First-principles data

At the r2SCAN level, ScMo₂N₃ (P6₃/mmc) (along: 0 0 1) shows an ideal tensile strength along c of 46.9 GPa and a tensile strain at the peak stress of 20 %.